DFT results

ordered BaIn0.5Ga3.5 (P-4m2); r²SCAN; spectral reflectance R(λ) at 450 nm 63 %; spectral reflectance R(λ) at 550 nm 58 %; spectral reflectance R(λ) at 633 nm 58 %; spectral reflectance R(λ) at 650 nm 58 %
BaIrAl2 (R3m); r²SCAN; spectral reflectance R(λ) at 450 nm 48 %; spectral reflectance R(λ) at 550 nm 53 %; spectral reflectance R(λ) at 633 nm 60 %; spectral reflectance R(λ) at 650 nm 61 %
Ca2PdZn2 (C2/c); r²SCAN; spectral reflectance R(λ) at 450 nm 55 %; spectral reflectance R(λ) at 550 nm 67 %; spectral reflectance R(λ) at 633 nm 72 %; spectral reflectance R(λ) at 650 nm 73 %
MoMnInC (P-3m1); r²SCAN; spectral reflectance R(λ) at 450 nm 44 %; spectral reflectance R(λ) at 550 nm 51 %; spectral reflectance R(λ) at 633 nm 53 %; spectral reflectance R(λ) at 650 nm 53 %
Pt2AgIn4 (R-3m); r²SCAN; spectral reflectance R(λ) at 450 nm 47 %; spectral reflectance R(λ) at 550 nm 62 %; spectral reflectance R(λ) at 633 nm 66 %; spectral reflectance R(λ) at 650 nm 67 %
MgNiZn2 (I4/mmm); r²SCAN; spectral reflectance R(λ) at 450 nm 62 %; spectral reflectance R(λ) at 550 nm 60 %; spectral reflectance R(λ) at 633 nm 58 %; spectral reflectance R(λ) at 650 nm 57 %
ZrPd5 (C2/m); r²SCAN; spectral reflectance R(λ) at 450 nm 57 %; spectral reflectance R(λ) at 550 nm 57 %; spectral reflectance R(λ) at 633 nm 56 %; spectral reflectance R(λ) at 650 nm 56 %
Hf3CTe (Cmcm); r²SCAN; spectral reflectance R(λ) at 450 nm 40 %; spectral reflectance R(λ) at 550 nm 49 %; spectral reflectance R(λ) at 633 nm 51 %; spectral reflectance R(λ) at 650 nm 52 %
SrRhPtGe2 (I-4m2); r²SCAN; spectral reflectance R(λ) at 450 nm 40 %; spectral reflectance R(λ) at 550 nm 44 %; spectral reflectance R(λ) at 633 nm 49 %; spectral reflectance R(λ) at 650 nm 51 %
Zr3AgC (Cmcm); r²SCAN; spectral reflectance R(λ) at 450 nm 40 %; spectral reflectance R(λ) at 550 nm 46 %; spectral reflectance R(λ) at 633 nm 55 %; spectral reflectance R(λ) at 650 nm 55 %
Ti4InC3 (P63/mmc); r²SCAN; spectral reflectance R(λ) at 450 nm 45 %; spectral reflectance R(λ) at 550 nm 51 %; spectral reflectance R(λ) at 633 nm 53 %; spectral reflectance R(λ) at 650 nm 54 %
SrRhAl9 (P63/mmc); r²SCAN; spectral reflectance R(λ) at 450 nm 67 %; spectral reflectance R(λ) at 550 nm 64 %; spectral reflectance R(λ) at 633 nm 66 %; spectral reflectance R(λ) at 650 nm 65 %
Au6InSn (P4/mmm); r²SCAN; spectral reflectance R(λ) at 450 nm 60 %; spectral reflectance R(λ) at 550 nm 71 %; spectral reflectance R(λ) at 633 nm 80 %; spectral reflectance R(λ) at 650 nm 81 %
MgNi5As2 (Immm); r²SCAN; spectral reflectance R(λ) at 450 nm 49 %; spectral reflectance R(λ) at 550 nm 58 %; spectral reflectance R(λ) at 633 nm 61 %; spectral reflectance R(λ) at 650 nm 61 %
Ti2FeIn (P4/mmm); r²SCAN; spectral reflectance R(λ) at 450 nm 48 %; spectral reflectance R(λ) at 550 nm 51 %; spectral reflectance R(λ) at 633 nm 52 %; spectral reflectance R(λ) at 650 nm 53 %
ordered Zr0.75Ti0.25Ru (Pmmm); r²SCAN; spectral reflectance R(λ) at 450 nm 52 %; spectral reflectance R(λ) at 550 nm 53 %; spectral reflectance R(λ) at 633 nm 54 %; spectral reflectance R(λ) at 650 nm 54 %
V6Mo5Pt (Immm); r²SCAN; spectral reflectance R(λ) at 450 nm 58 %; spectral reflectance R(λ) at 550 nm 59 %; spectral reflectance R(λ) at 633 nm 64 %; spectral reflectance R(λ) at 650 nm 64 %
Mg2Ag3 (C2/m); r²SCAN; spectral reflectance R(λ) at 450 nm 71 %; spectral reflectance R(λ) at 550 nm 63 %; spectral reflectance R(λ) at 633 nm 71 %; spectral reflectance R(λ) at 650 nm 77 %
Sr2Pd3PtIn4 (P-4m2); r²SCAN; spectral reflectance R(λ) at 450 nm 50 %; spectral reflectance R(λ) at 550 nm 69 %; spectral reflectance R(λ) at 633 nm 71 %; spectral reflectance R(λ) at 650 nm 72 %
Y4P3S (I4/mmm); r²SCAN; spectral reflectance R(λ) at 450 nm 31 %; spectral reflectance R(λ) at 550 nm 29 %; spectral reflectance R(λ) at 633 nm 27 %; spectral reflectance R(λ) at 650 nm 27 %
IrPd2Zn3Ga3 (P-62m); r²SCAN; spectral reflectance R(λ) at 450 nm 55 %; spectral reflectance R(λ) at 550 nm 59 %; spectral reflectance R(λ) at 633 nm 62 %; spectral reflectance R(λ) at 650 nm 62 %
Ni2Rh5Pt (I4/mmm); r²SCAN; spectral reflectance R(λ) at 450 nm 74 %; spectral reflectance R(λ) at 550 nm 77 %; spectral reflectance R(λ) at 633 nm 79 %; spectral reflectance R(λ) at 650 nm 79 %
NbN (Fm-3m); r²SCAN; spectral reflectance R(λ) at 450 nm 87 %; spectral reflectance R(λ) at 550 nm 89 %; spectral reflectance R(λ) at 633 nm 90 %; spectral reflectance R(λ) at 650 nm 91 %
SrCaZn2Sn2 (P-3m1); r²SCAN; spectral reflectance R(λ) at 450 nm 45 %; spectral reflectance R(λ) at 550 nm 59 %; spectral reflectance R(λ) at 633 nm 61 %; spectral reflectance R(λ) at 650 nm 60 %